Computed values

compound & symmetry & functional & result \\
\hline
Ga$_{2}$AsSb & #8 & PET-OMat-S (machine-learned potential) & volume of the conventional unit cell (16 atoms) 428.7 Å³; volume per atom 26.80 Å³ \\
cubic gallium phosphide & - & PBE & cell volume V 166.7 Å³; number of atoms in the cell 8 \\
titanium tantalum boride TiTa$_{44}$B$_{90}$ & #12 & r2SCAN & volume of the unit cell (Z = 2) 2457 Å³ \\
Gd2S3-type yttrium oxide & #62 & r2SCAN & conventional cell volume (20 atoms) 256.2 Å³ \\
Ra2SrF6 & P-3m1 & HSE06 & unit cell volume (Z = 1) 180.2 Å³ \\
vanadium platinum boride VPtB & #63 & SevenNet-0 (machine-learned potential) & unit-cell volume 137.9 Å³; number of formula units Z 4 \\
rock-salt indium nitride & - & BEEF-vdW & volume of the conventional unit cell 105.5 Å³; number of formula units Z 4 \\
intermetallic ScRuPdIn & #216 & r2SCAN & cell volume V 267.4 Å³; number of atoms in the cell 16; volume per atom 16.71 Å³ \\